compound  space group  method  result  measured
C10H17  P-1  r2SCAN+rVV10  modulus of elasticity in shear 17 GPa; Young's modulus 44 GPa  -
Zr3Ti4  #176  DFT-r2SCAN  modulus of elasticity in shear 32.1 GPa; Young's modulus 87.4 GPa; Poisson's ratio σ 0.36; theoretical density 5.54 g/cm3; bulk modulus (K) 104 GPa; Ranganathan–Ostoja-Starzewski anisotropy index 0.86  -
Sc5ZrRh4  #123  DFT-r2SCAN  modulus of elasticity in shear 50.0 GPa; Young's modulus 132 GPa; Poisson's ratio σ 0.32; theoretical density 6.72 g/cm3; bulk modulus (K) 119 GPa; Ranganathan–Ostoja-Starzewski anisotropy index 0.04  -
NbMoS4  #6  r2SCAN+rVV10  modulus of elasticity in shear 36.9 GPa; Young's modulus 90.5 GPa; Poisson's ratio σ 0.23; theoretical density 4.70 g/cm3; bulk modulus (K) 41.0 GPa; Ranganathan–Ostoja-Starzewski anisotropy index 5.2  -
Bi3ScO6  #14  DFT-r2SCAN  modulus of elasticity in shear 55.2 GPa; Young's modulus 145 GPa; Poisson's ratio σ 0.31; theoretical density 8.71 g/cm3; bulk modulus (K) 127 GPa; Ranganathan–Ostoja-Starzewski anisotropy index 0.20  -
C14 zirconium dialuminide  -  DFT-r2SCAN  modulus of elasticity in shear 99.3 GPa; Young's modulus 234 GPa; Poisson's ratio σ 0.18; theoretical density 4.57 g/cm3; bulk modulus (K) 122 GPa; Ranganathan–Ostoja-Starzewski anisotropy index 0.02  density 4.56 g/cm³ (C14, MgZn2 type Laves phase, calculated from X-ray cell)
Sr3Y3ScS8  #166  DFT-r2SCAN  modulus of elasticity in shear 41.8 GPa; Young's modulus 103 GPa; Poisson's ratio σ 0.24; theoretical density 3.72 g/cm3; bulk modulus (K) 65.7 GPa; Ranganathan–Ostoja-Starzewski anisotropy index 0.69  -
Sc3Zn2Ga  #164  DFT-r2SCAN  modulus of elasticity in shear 50.2 GPa; Young's modulus 125 GPa; Poisson's ratio σ 0.25; theoretical density 5.01 g/cm3; bulk modulus (K) 83.7 GPa; Ranganathan–Ostoja-Starzewski anisotropy index 1.7  -